## CoAu2F8 (space group C2/m, #12)
r2SCAN+U+rVV10 results
total spin moment per formula unit: 3.80 μB

## Fe2Ir (space group P-3m1, #164)
r2SCAN results
total spin moment per formula unit: 7.00 μB

## Ta2Re2Ga (space group R-3m)
r2SCAN results
total spin moment per formula unit: 0.00 μB

## MnCoPd3Ni3 (space group P-4m2, #115)
PBEsol results
remark: another spin order may be lower
total spin moment per formula unit: 8.56 μB

## BaMn2Sn2 (space group I4/mmm, #139)
r2SCAN results
total spin moment per formula unit: 0.00 μB

## Bi2TeS2 (space group P3m1, #156)
r2SCAN results
total spin moment per formula unit: 0.00 μB

## V4Se3Te5 (space group P3m1, #156)
LDA results
remark: another spin order may be lower
total spin moment per formula unit: 2.06 μB

## PdNi5 (space group Cmmm)
r2SCAN results
total spin moment per formula unit: 4.13 μB